DFT results

* ordered Sr₀.₂₅Ca₀.₇₅Po (space group Pm3̄m): mTASK E_onset (α = 10 μm⁻¹) 4.128 eV, reflectivity at 589 nm 15.46 %, refractive index at a wavelength of 589 nm 2.296, 589 nm extinction coefficient 0.000, refractive index at a wavelength of 193 nm 1.869, 193 nm extinction coefficient 1.547
* AgAlS2O8 (space group C2/m): HSE06 hybrid DFT E_onset (α = 10 μm⁻¹) 8.550 eV, reflectivity at 589 nm 5.319 %, refractive index at a wavelength of 589 nm 1.600, 589 nm extinction coefficient 0.000, refractive index at a wavelength of 193 nm 1.733, 193 nm extinction coefficient 0.005
* K1 Sb1 Sr1 (space group P4/nmm), using the KCaSb cell parameters: DFT (PBEsol) E_onset (α = 10 μm⁻¹) 2.015 eV, reflectivity at 589 nm 31.95 %, refractive index at a wavelength of 589 nm 3.497, 589 nm extinction coefficient 0.577, refractive index at a wavelength of 193 nm 0.872, 193 nm extinction coefficient 1.023
* NaAg3ZrSe2S2 (space group Cmm2): HSE06 hybrid DFT E_onset (α = 10 μm⁻¹) 3.571 eV, reflectivity at 589 nm 17.74 %, refractive index at a wavelength of 589 nm 2.456, 589 nm extinction coefficient 0.000, refractive index at a wavelength of 193 nm 1.852, 193 nm extinction coefficient 1.193
* Sr2Ca2AsBiO (space group I4mm), +3% biaxial strain in the (110) plane: HLE17 E_onset (α = 10 μm⁻¹) 2.174 eV, reflectivity at 589 nm 30.87 %, refractive index at a wavelength of 589 nm 3.457, refractive index at a wavelength of 193 nm 1.028, 193 nm extinction coefficient 1.633
* chalcopyrite AgAlSe₂ (space group I4̄2d): HSE06 hybrid DFT E_onset (α = 10 μm⁻¹) 3.907 eV, reflectivity at 589 nm 18.37 %, refractive index at a wavelength of 589 nm 2.500, 589 nm extinction coefficient 0.000, refractive index at a wavelength of 193 nm 2.433, 193 nm extinction coefficient 1.626; vs experimental value: refractive index 2.47 (chalcopyrite)
* hashemite (BaCrO₄): r2SCANh E_onset (α = 10 μm⁻¹) 3.866 eV, reflectivity at 589 nm 13.70 %, refractive index at a wavelength of 589 nm 2.175, 589 nm extinction coefficient 0.000, refractive index at a wavelength of 193 nm 1.981, 193 nm extinction coefficient 0.972; vs experimental value: refractive index 1.96 (hashemite, at 589 nm, orthorhombic)
* SrCaBi4O8 (space group Cm): DD-RSH-CAM E_onset (α = 10 μm⁻¹) 4.864 eV, reflectivity at 589 nm 12.92 %, refractive index at a wavelength of 589 nm 2.122, 589 nm extinction coefficient 0.000, refractive index at a wavelength of 193 nm 2.432, 193 nm extinction coefficient 1.099